Calculated properties

Calculations on Ge₅C in P3̄m1 with GGA-PBEsol yield a min. optical phonon freq. at Γ (imag. as negative) of 40.92 1/cm. With GGA-PBEsol, we obtain for TiSiO₄ in I4₁/a a min. optical phonon freq. at Γ (imag. as negative) of 223.0 1/cm, an average high-frequency dielectric constant of 6.163, a long-wavelength index of refraction (isotropic average) of 2.483 and an optical birefringence (extraordinary minus ordinary) of -0.040. With r²SCAN, we obtain for Ta₄ZnPd₅ in Cmmm a min. optical phonon freq. at Γ (imag. as negative) of 72.94 1/cm. Calculations on ZrMoZn₄ in F4̄3m (-0.5% isotropic strain within the (111) plane) with GGA-PBEsol yield a min. optical phonon freq. at Γ (imag. as negative) of 100.5 1/cm.